chalcopyrite ZnSiP2, gap: HSE06, wavelength: 589, thickness: 500 by r2SCAN with independent particles and HSE06's gap, where absorption reaches 1 per μm (remark: 0.85 eV above the gap) => E(α = 1 μm⁻¹) 2.91 eV
rhombohedral Na2Li2SrP2 (space group R-3m) by r2SCAN+rVV10 with independent particles and r2SCAN+rVV10's gap, where absorption reaches 1 per μm (remark: by direct transitions alone, 0.53 eV above the indirect gap) => E(α = 1 μm⁻¹) 2.01 eV
monoclinic LiGeSbTe3 (space group Cc), gap: own, wavelength: 589, thickness: 500 by r2SCAN+rVV10 with independent particles and r2SCAN+rVV10's gap, where absorption reaches 1 per μm => E(α = 1 μm⁻¹) 0.56 eV
RbLiPb2Te3 (space group R3m), gap: HSE06, wavelength: 589, thickness: 500 by r2SCAN+rVV10 with independent particles and HSE06's gap, where absorption reaches 1 per μm (remark: by direct transitions alone, 0.07 eV above the indirect gap) => E(α = 1 μm⁻¹) 2.00 eV
rhombohedral La2CBr2 (space group R-3m) by r2SCAN with independent particles and rev-vdW-DF2's gap, where absorption reaches 1 per μm => E(α = 1 μm⁻¹) 0.57 eV
orthorhombic NaSbSCl2 (space group Cmcm), gap: HSE06, wavelength: 589, thickness: 500 by r2SCAN with independent particles and HSE06's gap, where absorption reaches 1 per μm (remark: by direct transitions alone, 0.30 eV above the indirect gap) => E(α = 1 μm⁻¹) 3.33 eV
rhombohedral CaAl2P2 (space group R-3m) by r2SCAN with independent particles and HSE06's gap, where absorption reaches 1 per μm (remark: by direct transitions alone, 1.57 eV above the indirect gap) => E(α = 1 μm⁻¹) 2.38 eV
rhombohedral GaGeSiP (space group R3m) by r2SCAN with independent particles and HSE06's gap, where absorption reaches 1 per μm (remark: by direct transitions alone, 1.12 eV above the indirect gap) => E(α = 1 μm⁻¹) 2.56 eV